Simulation summary

Q: What does r2SCANh give for rhombohedral thallium bismuth telluride (space group No. 166)?
A: The E$_{form}$ is -0.36 eV per atom.

Q: What does GGA-PBEsol give for orthorhombic YCu$_2$Ni$_2$In (space group No. 44) (1 + 1 superlattice)?
A: The E$_{form}$ is -0.34 eV per atom.

Task: estimate the HSE06 result for tetragonal Na$_3$Sr$_2$YW$_4$Re$_2$O$_{24}$ (space group No. 82).
Answer: E$_{form}$ -2.33 eV per atom

Q: What does r²SCAN give for orthorhombic Pt$_2$NiGe (space group No. 69)?
A: The E$_{form}$ is -0.32 eV per atom.

Q: What does r²SCAN give for orthorhombic HfCrAl (space group No. 74)?
A: The E$_{form}$ is -0.27 eV per atom.

Q: What does r²SCAN give for orthorhombic SrPtGa$_2$Si (space group No. 44)?
A: The E$_{form}$ is -0.66 eV per atom.

Q: What does HSE06 give for tetragonal Hf$_3$Ag (space group No. 123)?
A: The E$_{form}$ is -0.02 eV per atom.

Task: estimate the GGA-PBEsol result for monoclinic Rb$_3$Nb$_2$AsSe$_{11}$ (space group No. 9).
Answer: E$_{form}$ -0.73 eV per atom

Task: estimate the HSE06 result for trigonal YInGa (space group No. 156) (remark: doubtful: it relaxed to a cell whose proportions differ from the given one's by over 8%).
Answer: E$_{form}$ -0.58 eV per atom

Task: estimate the r²SCAN result for AuPbBi (space group P3m1).
Answer: E$_{form}$ -0.04 eV per atom

Task: estimate the r2SCAN+rVV10 result for orthorhombic K$_2$Pd$_3$Se$_4$ (space group No. 70).
Answer: E$_{form}$ -0.79 eV per atom

Q: What does r²SCAN give for triclinic CdGe$_2$O$_5$ (space group No. 2)?
A: The E$_{form}$ is -1.71 eV per atom.

Q: What does LDA give for tetragonal Sr$_2$Ir$_2$GeSi (space group No. 99) (remark: doubtful: it relaxed to a cell whose proportions differ from the given one's by over 8%)?
A: The E$_{form}$ is -0.69 eV per atom.

Task: estimate the r²SCAN result for monoclinic Li$_4$HfTiO$_6$ (space group No. 15).
Answer: E$_{form}$ -2.94 eV per atom

Task: estimate the r2SCAN+U result for SrLa3Mn4O12 (space group Im-3m).
Answer: E$_{form}$ -2.90 eV per atom

Q: What does r²SCAN give for tetragonal BaRuNiAs$_2$ (space group No. 119)?
A: The E$_{form}$ is -0.75 eV per atom.